Ba6TiO8 in Fm-3m, cubic
functional: SevenNet-l3i5 (machine-learned potential)
unit cell volume (60 atoms): 1261 Å³
volume per atom: 21.01 Å³

SbNbO4 in Cmmm
functional: SevenNet-l3i5 (machine-learned potential)
unit cell volume: 166.3 Å³
number of formula units Z: 2